1. alpha-NaAlO$_{2}$ in R$\bar{3}$m, no. 166, calculated at 600 K: DFT-r2SCAN cubic forces at classical thermal displacements percent of harmonic 19, four phonon percent of heat carrying phonons scattering 13, tunnelling percent of conductivity 5
2. C$_{26}$H$_{18}$Cl$_{6}$FeN$_{10}$S$_{2}$ in P$\bar{1}$, no. 2: r2SCAN+rVV10 energy above hull 353 meV/atom, cohesive energy 4.92 eV/atom, density 1.81 g/cm³